First-principles data

According to PBEsol+DMFT, TiGa$_{2}$Al$_{3}$ (P$\bar{4}$m2) has a Sommerfeld coefficient of 4.824 mJ/(mol K²). At the PBEsol+DMFT level, Sc$_{4}$RuCo$_{3}$ (P4/mmm) shows a Sommerfeld coefficient of 10.816 mJ/(mol K²). At the r²SCAN+rVV10 level, NiCo$_{3}$Te$_{8}$ (R$\bar{3}$m) shows an E_above_hull of 34 meV/atom, a cohesive energy of 3.50 eV atom⁻¹, a total density of states (TDOS) at E$_{F}$ of 0.40 per eV per atom, a Sommerfeld parameter γ from the bare DOS at E$_{F}$ of 11.3 mJ/(mol K²), a density ρ of 7.37 g/cc and an energy of formation including the spin-orbit interaction of -0.174 eV atom⁻¹. At the r²SCAN+rVV10 level, K$_{9}$O$_{2}$Br$_{3}$F (P$\bar{3}$m1) shows an E_above_hull of 64 meV/atom, a cohesive energy of 2.90 eV atom⁻¹, a total density of states (TDOS) at E$_{F}$ of 0.11 per eV per atom, a Sommerfeld parameter γ from the bare DOS at E$_{F}$ of 4.1 mJ/(mol K²) and a density ρ of 2.49 g/cc. According to r²SCAN, Re$_{2}$SbO$_{6}$ (C2/c) has an E_above_hull of 0.0 meV/atom, a cohesive energy of 5.47 eV atom⁻¹, a total density of states (TDOS) at E$_{F}$ of 0.24 per eV per atom, a Sommerfeld parameter γ from the bare DOS at E$_{F}$ of 5.22 mJ/(mol K²), a density ρ of 9.01 g/cc and an energy of formation including the spin-orbit interaction of -1.603 eV atom⁻¹. At the r²SCAN+rVV10 level, La$_{10}$Ga$_{5}$Br$_{4}$ (I4/mcm) shows an E_above_hull of 0.0 meV/atom, a cohesive energy of 4.44 eV atom⁻¹, a total density of states (TDOS) at E$_{F}$ of 0.44 per eV per atom, a Sommerfeld parameter γ from the bare DOS at E$_{F}$ of 19.6 mJ/(mol K²) and a density ρ of 6.30 g/cc. According to r²SCAN, Ag$_{2}$PdSn (P4/mmm) has a linear CTE α$_{avg}$ (300 K) of 21.18 ppm/K, a Grüneisen parameter at room temperature of 3.094, a C$_{p}$ at room temperature of 104.48 J/(mol K) and a S(298.15 K) of 181.24 J/(mol K). At the r²SCAN level, Ru$_{6}$CuP$_{4}$ (P$\bar{6}$m2) shows an E_above_hull of 80 meV/atom, a cohesive energy of 5.45 eV atom⁻¹, a total density of states (TDOS) at E$_{F}$ of 0.37 per eV per atom, a Sommerfeld parameter γ from the bare DOS at E$_{F}$ of 9.7 mJ/(mol K²) and a density ρ of 9.00 g/cc.